We ran DFT (PBE) on Sn2HfGeP4 [Cm] and found that its conventional cell volume is 430.9 Å³, its number of atoms in the cell is 16 and its volume per atom is 26.93 Å³.
When Ag2SnBr6 [Cm] is calculated with r2SCAN+rVV10, the unit cell volume is 511.9 Å³, the number of formula units Z is 2 and the volume per atom is 28.44 Å³.
When Li2HfBr6 [P-31m] is calculated with rVV10, the cell volume V is 240.3 Å³, the number of atoms in the cell is 9 and the volume per atom is 26.70 Å³.
When BaSiBi2 [P-1] is calculated with DFT (r2SCAN), the cell volume is 2775 Å³ and the number of atoms in the cell is 80.
When Sr2Mg13Zn4 [C2/m] is calculated with r2SCAN+rVV10, the unit cell volume (38 atoms) is 859.6 Å³ and the volume per atom is 22.62 Å³.
When Ra5Hg3Sb [Cmmm] is calculated with r2SCAN+rVV10, the volume of the conventional unit cell (36 atoms) is 1503 Å³.
When TaCoNiPt [F-43m] is calculated with MS2, the unit cell volume is 208.1 Å³ and the number of formula units Z is 4.
When HfOS [P-4m2] is calculated with PET-OMAD-S+D3(BJ) (machine-learned potential) (remark: doubtful: it relaxed to a cell whose proportions differ from the given one's by over 8%), the conventional cell volume (6 atoms) is 105.4 Å³.
We ran PET-MAD-S 1.6 (machine-learned potential) on SnGeSi5C3 [Cm] and found that its volume of the conventional unit cell (20 atoms) is 299.9 Å³ and its volume per atom is 15.00 Å³.
We ran DFT (PBEsol) on NaGe6 [Cmcm] and found that its conventional cell volume is 620.1 Å³ and its number of formula units Z is 4.
We ran SCAN+rVV10 on TaNb2Se6H3 [Cm] and found that its unit-cell volume (24 atoms) is 406.9 Å³.
We ran DFT-LDA on InAlSb2 [P3m1] and found that its unit cell volume (12 atoms) is 373.8 Å³.
When CaLaY2Te4 [P2/m] is calculated with DFT (r2SCAN), the unit cell volume (Z = 1) is 249.3 Å³.
When YPd2Zn3 [P6/mmm] is calculated with vdW-DF-cx, the volume of the unit cell (Z = 1) is 99.88 Å³.
When Eu3Zn6As4P2 [C2/m] is calculated with DFT (PBEsol), the volume of the conventional unit cell (Z = 2) is 603.3 Å³.
When Zr6ON5 [C2/m] is calculated with r2SCANh, the volume of the unit cell is 288.2 Å³ and the number of formula units Z is 2.